- Cu4PdLi (Pmma): r2SCAN meta-GGA total magnetic moment per formula unit 0.00 μB
- PuK5O6 (C2/m): r²SCAN+U magnetic moment per formula unit 1.00 μB
- VTiB2 (Amm2): r2SCAN meta-GGA total magnetic moment per formula unit 0.00 μB
- TaTiYO6 (P312): r²SCANh net moment 0.00 μB/formula unit
- V4Mn5Mg7O16 (R3m): r²SCAN+U net moment 0.00 μB/formula unit
- Rb2ZnNiCl6 (P-3m1): LDA (VWN)+U (remark: another spin order may be lower) magnetic moment 2.0 μB per formula unit
- ZrPbCsF7 (Cmc2_1): r2SCAN meta-GGA total spin moment 0.00 μB per formula unit
- RuRhFe2P4 (Pm): LAK (remark: doubtful) magnetic moment 0.43 μB/formula unit
- L12 CrPt3 (Pm-3m): HSE12s net moment 3.27 μB/formula unit
- FeVCdO4 (Pnma): PBE+U magnetic moment per formula unit 0.00 μB
- Cu2Sb-type AlMnGe: r2SCAN meta-GGA net magnetic moment 2.38 μB per formula unit
- β-TiAl2O5: r²SCANh magnetic moment 0.00 μB/formula unit
- GaAl2RhO6 (R-3): r2SCAN meta-GGA net moment per formula unit 0.00 μB
- Mg2Cs3H7 (P2_1/m): r2SCAN meta-GGA magnetic moment 0.00 μB per formula unit
- Pt2Te3S (P6_3mc): r²SCAN+rVV10 net moment per formula unit 0.00 μB
- Nb3Ti2Hf2 (R-3m): r2SCAN meta-GGA net magnetic moment 0.00 μB per formula unit
- RuCrSmSrO6 (P2/c): r2SCAN meta-GGA (remark: 4f moments left out) total magnetic moment 0.00 μB per formula unit
- Ni9PtPd2 (P4/mmm): r²SCAN+rVV10 net moment per formula unit 8.17 μB
- Co2Mo2W (I4mm): r2SCAN meta-GGA (remark: another spin order may be lower) magnetic moment 2.07 μB/formula unit
- Zr2VSi (P21/m): r2SCAN meta-GGA (remark: the magnetic order is undecided) magnetic moment 0.00 μB per formula unit
- GaCoMg (P4/nmm): r2SCAN meta-GGA (remark: the magnetic order is undecided) net moment 0.00 μB/formula unit
- IrCoFe (I4mm): GGA-PBE net magnetic moment 0.00 μB/formula unit
- Pa2MnO6 (P-3m1): r²SCAN+U magnetic moment 0.00 μB per formula unit
- Nb4TiS8 (P6_3/mmc): r2SCAN meta-GGA net magnetic moment 0.18 μB/formula unit
- Fe3Ti3BP2 (P-62m): r2SCAN meta-GGA total spin moment 1.33 μB/formula unit
- TaOsRb2O6 (P6_3mc): r2SCAN meta-GGA total spin moment 0.00 μB per formula unit
- Zn2Cu3O5 (R-3m): GGA-PBEsol net magnetic moment 0.35 μB per formula unit
- Li3SbAs2O9 (P-3): r²SCAN+rVV10 total magnetization per formula unit 0.00 Bohr magnetons
- PbNaSCl (P4/mmm): r2SCAN meta-GGA magnetic moment per formula unit 0.00 μB
- TcIn15Se16S8 (P1): r²SCAN+rVV10 (remark: the magnetic order is undecided) total spin moment 4.0 μB per formula unit
- W2Ta8Th5Ba10N30 (I4/m): r2SCAN meta-GGA magnetic moment 0.00 μB per formula unit
- MgAgLaSe3 (Pmmn): r²SCAN+rVV10 total magnetization per formula unit 0.00 Bohr magnetons